First-principles data

Ta6Bi2P (space group P-62m) / GGA-PBEsol / formation enthalpy: 0.01 eV atom⁻¹
cubic Laves phase lanthanum dialuminide / rev-vdW-DF2 / formation enthalpy: -0.52 eV atom⁻¹ [measured: formation enthalpy -150.62 kJ/mol (298 K)]
rhombohedral Mg4Pd3Ag (space group R-3m, no. 166) / r²SCAN / formation enthalpy: -0.58 eV atom⁻¹
NiIrAsO6 (space group P-31c) / r²SCAN+U / formation enthalpy: -1.16 eV atom⁻¹
Ta40Ge24C (space group Imm2), no spin / r²SCAN / formation enthalpy: -0.36 eV atom⁻¹
orthorhombic Al3Ga4N4As3 (space group Imm2, no. 44) / r²SCAN / formation enthalpy: -0.46 eV atom⁻¹
Cr2Ti3Hf2N7 (space group R3m) / MACE-MPA-0 (machine-learned potential) / formation enthalpy: -1.37 eV atom⁻¹
rhombohedral Sc3Zr2N4 (space group R-3m, no. 166) / r²SCAN / formation enthalpy: -1.87 eV atom⁻¹